At the r2SCAN+rVV10 level, Sr2GaSbTe5 in Cmc21 shows a density-of-states mass of conduction electrons of 0.21 m_0, an effective density of states in the conduction band at 300 K of 2.4e+18 cm⁻³, an E_CB2 − E_CB1 of 0.59 eV, an effective mass (holes) of 0.40 m_0, a density of states effective mass of holes of 0.72 m_0 and a valence-band effective DOS at 300 K of 1.5e+19 cm⁻³.